Simulation summary

LuPt2B in P6222
functional: r2SCAN with the coupling to phonons
Sommerfeld constant γ from r2SCAN: 2.55 mJ/(mol K²)

tetragonal ThSbTe in P4/nmm
functional: r2SCAN with the coupling to phonons
Sommerfeld constant γ from r2SCAN: 4.28 mJ/(mol K²)

BaPr2Se3 in P-3m1
functional: r2SCAN with the coupling to phonons
Sommerfeld constant γ from r2SCAN: 7.89 mJ/(mol K²)

orthorhombic Pr3GaGe3 (praseodymium gallium germanide) in Imm2
functional: r2SCAN with the coupling to phonons
Sommerfeld constant γ from r2SCAN: 9.84 mJ/(mol K²)